{"formula": "Si2H6S", "sg": "Pbcn", "xc": "r²SCAN+rVV10", "electron effective mass along a [m0]": 0.85, "electron effective mass m_e* along the b direction [m0]": 1.1, "m_e* along c [m0]": 1.5}
{"formula": "Mn2Ni3Cu3", "sg": "R32", "xc": "r2SCAN", "density of states within about 0.4 eV of the Fermi energy [states/eV per atom]": 0.537, "spin polarisation in the vicinity of the Fermi level [%]": -27.17, "largest local spin magnetic moment μ_spin [Bohr magnetons]": 3.801}